Computed values

r2SCAN meta-GGA gives Bi2ScO6 (space group P321) a reflectance (450 nm) of 21 %, a reflectance (550 nm) of 20 %, a reflectance (633 nm) of 20 % and a reflectance (650 nm) of 20 %.